Compound & Space group & Method & Result \\
\hline
Tl3Cr2SbSe6 & C2/m & r2SCAN+rVV10 & unit-cell volume (24 atoms) 591.8 Å³ \\
AlCo$_{2}$Rh$_{3}$S$_{8}$ & R3m, rhombohedral & r2SCAN+rVV10 & unit-cell volume (hexagonal axes) 696.8 Å³; number of atoms in the cell 42 \\
La2SiO2 & I4/mmm & AM05 & unit-cell volume 213.8 Å³; number of formula units Z 2 \\
Hf3Ni7Si4 & C2/m & r²SCAN & unit-cell volume 364.6 Å³; number of formula units Z 2 \\
AsSr$_{2}$ & I4/mmm, tetragonal & r2SCAN+rVV10 & unit-cell volume (12 atoms) 387.4 Å³; volume per atom 32.28 Å³ \\
Au$_{2}$O$_{3}$Sn & P2$_{1}$2$_{1}$2$_{1}$, orthorhombic & r²SCAN & unit-cell volume 381.1 Å³; number of formula units Z 4; volume per atom 15.88 Å³ \\
rock-salt sodium bromide & Fm-3m, cubic & RPBE & unit-cell volume (Z = 4) 236.7 Å³ \\
BaNb$_{2}$Ni$_{2}$O$_{9}$ & Cmc2$_{1}$, orthorhombic & PBE+U & unit-cell volume 761.6 Å³; number of atoms in the cell 56 \\